Computed values

When cubic LaAg in Pm-3m is calculated with DFT-PBEsol, the unit-cell volume is 52.79 Å³ and the number of formula units Z is 1.
We ran PET-MAD-S 1.6 (machine-learned potential) on orthorhombic K4Sb3 in Cmcm and found that its unit-cell volume (28 atoms) is 1121 Å³ and its volume per atom is 40.03 Å³.